## Ba2Au2SiAs (space group P-6m2)
r2SCAN meta-GGA results
volume of the conventional unit cell (Z = 1): 164.9 Å³

## BrInO3Pb2 (space group P2221, no. 17)
r2SCAN+rVV10 results
volume of the conventional unit cell: 265.9 Å³
number of formula units Z: 2

## Mg2NiO3 (space group Immm, no. 71)
HSE06 hybrid DFT results
volume of the conventional unit cell (Z = 2): 110.2 Å³

## wurtzite BeS (space group P63mc, no. 186)
r2SCAN meta-GGA results
volume of the conventional unit cell: 57.84 Å³
number of atoms in the cell: 4

## Li5PdZn (space group R3m, no. 160)
r2SCAN meta-GGA results
volume of the conventional unit cell (hexagonal axes): 320.2 Å³
number of formula units Z: 3

## Ca5N (space group P-3m1, no. 164)
r2SCAN meta-GGA results
volume of the conventional unit cell: 195.1 Å³
number of formula units Z: 1

## Hf3ZrGe4Sb4 (space group I4mm)
r2SCAN meta-GGA results
volume of the conventional unit cell (24 atoms): 499.8 Å³
volume per atom: 20.83 Å³

## AgBaGa2Ge (space group Imm2, no. 44)
r2SCAN meta-GGA results
volume of the conventional unit cell (Z = 2): 227.4 Å³

## SiC (space group Pmma)
PET-OMat-S (machine-learned potential) results
volume of the conventional unit cell: 86.17 Å³
number of atoms in the cell: 8

## Bi2Te3 (space group R3m, no. 160)
rev-vdW-DF2 results
volume of the conventional unit cell (hexagonal axes): 1052 Å³
number of formula units Z: 6

## CuHfTi (space group P4/nmm, no. 129)
DFT (PBEsol) results
volume of the conventional unit cell (Z = 2): 98.36 Å³

## STe5Ti3 (space group P3m1, no. 156)
rev-vdW-DF2 results
volume of the conventional unit cell: 228.1 Å³
number of atoms in the cell: 9